Simulation summary

tetragonal Ge₃Ru₄V (I4/mmm, tetragonal) was studied in PBEsol+DMFT, where its electronic specific heat coefficient Cel/T equals 21.552 mJ/(mol K²).

orthorhombic CdO₆PdRh₂ (Cmmm, orthorhombic) was studied in r²SCAN, where its E_hull equals 0.0 meV per atom, its energy of cohesion equals 4.26 eV per atom, its total DOS at the Fermi energy equals 0.44 per eV per atom, its band-structure Sommerfeld coefficient γ_band equals 10.5 mJ/(mol K²) and its calculated density equals 7.59 g/cm³.

Within r²SCAN, Hf2N2Se (P-3m1) is found to have a Cv(50 K) of 24.0 J/(mol K), a Cv(100 K) of 54.5 J/(mol K), a Cv(200 K) of 83.5 J/(mol K), a Cv(298 K) of 100.0 J/(mol K), a Cv(600 K) of 117.0 J/(mol K) and a Cv(1000 K) of 121.5 J/(mol K).

rhombohedral BiLi₃S₃ (R-3, rhombohedral) was studied in r²SCAN, harmonic, at constant volume, where its harmonic phonon specific heat Cph at 298 K using the r2SCAN functional equals 155.4 J/(mol K).

trigonal FGdNaO₁₂P₃Sr₃ (P-3, trigonal) was studied in r²SCAN, where its lattice vibrational entropy at 50 K equals 34 J/(mol K), its lattice vibrational entropy at 100 K equals 124 J/(mol K), its lattice vibrational entropy at 200 K equals 296 J/(mol K), its lattice vibrational entropy at 298 K equals 433 J/(mol K), its lattice vibrational entropy at 600 K equals 729 J/(mol K) and its lattice vibrational entropy at 1000 K equals 976 J/(mol K).

Within r²SCAN, cubic PdRhSnZn (F-43m, cubic) is found to have an E_hull of 85 meV per atom, an energy of cohesion of 4.03 eV per atom, a total DOS at the Fermi energy of 0.51 per eV per atom, a band-structure Sommerfeld coefficient γ_band of 4.80 mJ/(mol K²), a calculated density of 10.58 g/cm³ and an E_form (SOC) of -0.456 eV per atom.

monoclinic S₂Se₃Y₆ (C2/m, monoclinic) was studied in r²SCAN, where its E_hull equals 7 meV per atom, its energy of cohesion equals 5.40 eV per atom, its total DOS at the Fermi energy equals 0.44 per eV per atom, its band-structure Sommerfeld coefficient γ_band equals 11.6 mJ/(mol K²) and its calculated density equals 5.22 g/cm³.

monoclinic CeINbO₄ (C2/m, monoclinic) was studied in r²SCAN, where its E_hull equals 81 meV per atom, its energy of cohesion equals 6.11 eV per atom, its total DOS at the Fermi energy equals 0.65 per eV per atom, its band-structure Sommerfeld coefficient γ_band equals 10.78 mJ/(mol K²), its calculated density equals 5.16 g/cm³ and its E_form (SOC) equals -2.823 eV per atom.

Within r²SCAN, tetragonal Au₃Ca₂CuZn₄ (P-4m2, tetragonal) is found to have an E_hull of 48 meV per atom, an energy of cohesion of 2.87 eV per atom, a total DOS at the Fermi energy of 0.39 per eV per atom, a band-structure Sommerfeld coefficient γ_band of 9.2 mJ/(mol K²), a calculated density of 8.63 g/cm³ and an E_form (SOC) of -0.465 eV per atom.

tetragonal Al₄CrRu₅ (P4/mmm, tetragonal) was studied in r²SCAN, where its E_hull equals 9 meV per atom, its energy of cohesion equals 5.51 eV per atom, its total DOS at the Fermi energy equals 0.62 per eV per atom, its band-structure Sommerfeld coefficient γ_band equals 14.7 mJ/(mol K²) and its calculated density equals 8.37 g/cm³.

Ba3U4N9 (R-3m) was studied in r²SCAN, where its E_hull equals 0.0 meV per atom, its energy of cohesion equals 5.91 eV per atom, its total DOS at the Fermi energy equals 0.17 per eV per atom, its band-structure Sommerfeld coefficient γ_band equals 6.2 mJ/(mol K²), its calculated density equals 8.97 g/cm³ and its E_form (SOC) equals -1.506 eV per atom.

Within r²SCAN, Gd2GeB2O8 (Pbcn) is found to have a Cv(50 K) of 31 J/(mol K), a Cv(100 K) of 79 J/(mol K), a Cv(200 K) of 156 J/(mol K), a Cv(298 K) of 208 J/(mol K), a Cv(600 K) of 281 J/(mol K) and a Cv(1000 K) of 307 J/(mol K).